Computed values

Calculations on BaNi2PtO6 (space group P312) with DFT-r2SCAN yield a net moment per formula unit of 0.00 μB.
With r2SCAN+D3, we obtain for orthorhombic Sr₆C (space group Pnma) (remark: the magnetic order is undecided) a net moment per formula unit of 0.26 μB.